Calculated properties

- hexagonal AlScCO in P63mc: r2SCAN minimum Al–O interatomic distance 1.80 angstrom, minimum Al–C interatomic distance 2.04 angstrom, minimum Sc–O interatomic distance 2.17 angstrom
- tetragonal Sn4PdNi in P4/mmm: r2SCAN minimum Ni–Sn interatomic distance 2.72 angstrom, minimum Pd–Sn interatomic distance 2.78 angstrom
- tetragonal Pt12Ni3V in P4/mmm: r2SCAN minimum Ni–Pt interatomic distance 2.71 angstrom, dNN(Pt–Pt) 2.72 angstrom, minimum V–Pt interatomic distance 2.73 angstrom
- orthorhombic ZnPd3Ca4 in Pmm2: r2SCAN minimum Pd–Zn interatomic distance 2.55 angstrom, dNN(Pd–Pd) 2.76 angstrom, minimum Ca–Pd interatomic distance 2.95 angstrom
- hexagonal Bi2Sn3PdCa3 in P-62m: r2SCAN+rVV10 minimum Pd–Sn interatomic distance 2.85 angstrom, minimum Ca–Pd interatomic distance 3.10 angstrom, minimum Sn–Bi interatomic distance 3.21 angstrom
- monoclinic Pu2HgBr6 in C2/m: r2SCAN+rVV10 minimum Pu–Br interatomic distance 2.88 angstrom, minimum Hg–Br interatomic distance 3.48 angstrom
- monoclinic TiCl4 in P21/c: r2SCAN+rVV10 minimum Ti–Cl interatomic distance 2.17 angstrom
- orthorhombic MoNa3O4F in Pnma: r2SCAN minimum Mo–O interatomic distance 1.76 angstrom, minimum Na–F interatomic distance 2.22 angstrom